DFT results

* Cu3Ac (space group P63/mmc, hexagonal): r2SCAN volume of the unit cell (8 atoms) 161.8 Å³